DFT results

Task: estimate the HSE06 result for Ca on Hf's site next to Mg on Hf's site in monoclinic HfO2 in P21/c (remark: the host may rearrange around Ca_Hf–Mg_Hf(-2)).
Answer: E$_b$ (isolated defects minus complex) for Ca$_{\mathrm{Hf}}^{-2}$ + Mg$_{\mathrm{Hf}}^{0}$ ⇌ (Ca$_{\mathrm{Hf}}$-Mg$_{\mathrm{Hf}}$)$^{-2}$ 0.81 eV

Q: What does HSE06 give for the (Ca$_{\mathrm{Ga}}$ + F$_{\mathrm{i}}$) complex in wurtzite GaN in P6$_3$mc, no. 186 (remark: Ca_Ga–F_i(0) can rearrange into a lower defect; Ca_Ga–F_i can rearrange into a lower defect; F_i can rearrange into a lower defect)?
A: The E$_b$ (isolated defects minus complex) for neutral defects is 1.26 eV.

Task: estimate the PBE0 result for the (Ca$_{\mathrm{Zr}}$ + Y$_{\mathrm{Zr}}$) complex in monoclinic ZrO$_2$ in P2$_1$/c, no. 14 (remark: the host may rearrange around Ca_Zr–Y_Zr(0); the host may rearrange around Ca_Zr(0)).
Answer: E$_b$ (isolated defects minus complex) for Ca$_{\mathrm{Zr}}^{0}$ + Y$_{\mathrm{Zr}}^{0}$ ⇌ (Ca$_{\mathrm{Zr}}$-Y$_{\mathrm{Zr}}$)$^{0}$ 0.82 eV

Q: What does HSE06 give for the (S$_{\mathrm{C}}$ + V$_{\mathrm{C}}$) complex in 4H-SiC (remark: S_C–v_C(+4) may not be converged)?
A: The E$_b$ (isolated defects minus complex) for S$_{\mathrm{C}}^{+2}$ + V$_{\mathrm{C}}^{+2}$ ⇌ (S$_{\mathrm{C}}$-V$_{\mathrm{C}}$)$^{+4}$ is -1.34 eV.